Simulation summary

orthorhombic ordered Cd0.5Zn0.5Te0.5Se0.5 (I212121) by r²SCAN and r²SCAN+rVV10 (remark: signs depend on the cell's orientation) → Pockels coefficient (r63) 3.64 pm/V, Pockels coefficient (r41) 3.62 pm/V, Pockels coefficient (r52) 3.60 pm/V
orthorhombic LiO5S2Ti2Y2 (Immm) by r2SCAN → states at the Fermi level per eV per atom of its element (Y 4d) 0.054, states at the Fermi level per eV per atom of its element (Ti 3d) 0.74, states at the Fermi level per eV per atom of its element (O 2p) 0.024, states at the Fermi level per eV per atom of its element (S 3p) 0.011
RbSbO2 (C2/c) by r2SCAN → static permittivity 9
hexagonal CuGa2Mg3Rh3 (P-62m) by r2SCAN → states at the Fermi level 0.30 per eV per atom
Heusler Co2MnGa (Fm-3m), (110) surface, 6.0 Å film by r2SCAN (remark: doubtful: it includes the strain energy of another functional's geometry) → surface energy 2.2 J/m²
tetragonal Ge3Nb5(001) surface (I4/mcm), terminated by 2 Nb over Ge by r2SCAN → work function 3.7 eV
tetragonal BiCoGa2La (P4/mmm) by vdW-DF → energy of formation -0.4 eV per atom
ThCo3 (R-3m) by r2SCAN → largest spin moment within a sphere 1.54 μB
Ti3InCN (P-3m1) by r2SCAN → energy of formation -1.2 eV per atom
C15 Mo2Zr (Fd-3m) by r2SCAN → mean on site force constant (Zr) 153 N/m, mean on site force constant (Mo) 206 N/m
trigonal PSe2Y3 (P-3m1) by r2SCAN → shear modulus 51.0 GPa, Young's modulus 127 GPa, Poisson ratio 0.25, density 5.34 g/cm³, hydrostatic bulk modulus 83.9 GPa, universal anisotropy index 1.1
monoclinic CaGaGeNSr (P21/m), holes by r²SCAN+SOC (remark: The undoped crystal's own electrons and holes change the coefficient by 10 μV/K or more up to 10¹⁸ per cm³ at 300 K, up to 10¹⁹ at 600 K and up to 10²⁰ at 900 K, and the second set's often at heavier doping and lower temperature too. Those values hang on the gap, and on giving electrons and holes the same relaxation time. r2SCAN usually makes a gap too narrow. HSE06 gives these bands a gap of 0.49 eV) → Seebeck coefficient at 600 K (doping 1e+18 per cm³) 129 μV/K, Seebeck coefficient at 600 K (doping 1e+19 per cm³) 190 μV/K, Seebeck coefficient at 600 K (doping 1e+20 per cm³) 141 μV/K, Seebeck coefficient at 600 K (doping 1e+21 per cm³) 35 μV/K
triclinic C8H18N2O4 (P-1) by r²SCAN+rVV10 → bulk modulus 17 GPa
Zn3HfTaN5 (P21) by r2SCAN → bulk modulus 155 GPa
Ni3FeSe4 (P-43m) by r2SCAN → magnetisation 0.008 T, spin polarisation at Fermi level 75 %
Si(SO4)2 (C2/m), at 300 K by r²SCAN+rVV10 → median speed (heat carriers along the worst direction) 1.4 km/s, median lifetime (heat carriers along the worst direction) 4.8 ps